{"formula": "SrTiO3 (strontium titanium oxide)", "sg": "R3c, rhombohedral", "xc": "PBEsol", "unit cell volume (hexagonal axes, Z = 6) [Å³]": 353.7, "volume per atom [Å³]": 11.79}
{"formula": "CsInBr3", "sg": "P21/c, monoclinic", "xc": "r²SCAN+rVV10", "unit cell volume (Z = 4) [Å³]": 809.0}
{"formula": "In10PN", "sg": "P2/m, monoclinic", "xc": "r²SCAN", "unit cell volume (12 atoms) [Å³]": 286.4, "volume per atom [Å³]": 23.86}
{"formula": "Eu3GeO5", "sg": "R3m, rhombohedral", "xc": "PBE+U", "unit cell volume (hexagonal axes, 81 atoms) [Å³]": 1376}
{"formula": "YC (yttrium monocarbide)", "sg": "F-43m, cubic", "xc": "SOGGA11", "unit cell volume [Å³]": 161.0, "number of atoms in the cell": 8, "volume per atom [Å³]": 20.13}
{"formula": "CoRuO3", "sg": "R3c, rhombohedral", "xc": "PET-OMat-S (machine-learned potential)", "remark": "not the ground state", "unit cell volume (hexagonal axes, 30 atoms) [Å³]": 316.3, "volume per atom [Å³]": 10.54}
{"formula": "Ca2ScTaO6", "sg": "P4/mmm, tetragonal", "xc": "r²SCAN", "unit cell volume [Å³]": 129.5, "number of formula units Z": 1}
{"formula": "ZnTe (zinc telluride)", "sg": "P63mc, hexagonal", "xc": "PBEsol", "unit cell volume (8 atoms) [Å³]": 223.9}
{"formula": "DyBiSe3", "sg": "R3m, rhombohedral", "xc": "rev-vdW-DF2", "unit cell volume (hexagonal axes) [Å³]": 426.8, "number of atoms in the cell": 15}
{"formula": "In3SbSe2", "sg": "I4/mmm, tetragonal", "xc": "r²SCAN", "unit cell volume [Å³]": 314.0, "number of formula units Z": 2}
{"formula": "Pt2Cu5Ge", "sg": "Pbam", "xc": "PET-OMat-S (machine-learned potential)", "unit cell volume [Å³]": 212.2, "number of atoms in the cell": 16, "volume per atom [Å³]": 13.26}
{"formula": "KAg3ZrSe4", "sg": "P-43m", "xc": "PBEsol+SOC", "unit cell volume [Å³]": 260.1, "number of atoms in the cell": 9}
{"formula": "La2MgTiO6", "sg": "P21/c", "xc": "revPBE", "unit cell volume [Å³]": 255.4, "number of formula units Z": 2}
{"formula": "Ba3ZnO4", "sg": "Pnma, orthorhombic", "xc": "r²SCAN+rVV10", "unit cell volume (Z = 4) [Å³]": 559.7, "volume per atom [Å³]": 17.49}
{"formula": "Ag2CuPb", "sg": "Pmn21", "xc": "PBEsol", "unit cell volume [Å³]": 143.7, "number of atoms in the cell": 8}
{"formula": "HgMnPd", "sg": "P4/nmm", "xc": "SevenNet-l3i5 (machine-learned potential)", "remark": "not the ground state; doubtful: it relaxed to a cell whose proportions differ from the given one's by over 8%", "unit cell volume [Å³]": 97.94, "number of atoms in the cell": 6, "volume per atom [Å³]": 16.32}
{"formula": "Ba23SnMo8O48", "sg": "P1, triclinic", "xc": "r²SCANh", "unit cell volume [Å³]": 1319, "number of atoms in the cell": 80}
{"formula": "GaAl6Sb7", "sg": "R3m, rhombohedral", "xc": "vdW-DF3-opt2", "unit cell volume (hexagonal axes, 42 atoms) [Å³]": 1242}
{"formula": "La2IrPd", "sg": "Fm-3m, cubic", "xc": "PBEsol", "unit cell volume (Z = 4) [Å³]": 363.8}
{"formula": "InZr3", "sg": "I4/mmm, tetragonal", "xc": "PBEsol", "unit cell volume [Å³]": 173.4, "number of formula units Z": 2}
{"formula": "ReMn2Sn", "sg": "Fm-3m, cubic", "xc": "LDA", "remark": "doubtful", "unit cell volume (16 atoms) [Å³]": 211.5}
{"formula": "SrNiO3 (strontium nickelate)", "sg": "C2/c, monoclinic", "xc": "rev-vdW-DF2", "unit cell volume [Å³]": 697.8, "number of atoms in the cell": 60}
{"formula": "Na2VO(P2O7)", "sg": "P21/c, monoclinic", "xc": "r²SCAN+U", "unit cell volume [Å³]": 636.5, "number of formula units Z": 4}
{"formula": "BaSe2", "sg": "I4/mcm", "xc": "r²SCAN+rVV10", "unit cell volume [Å³]": 373.7, "number of atoms in the cell": 12, "volume per atom [Å³]": 31.14}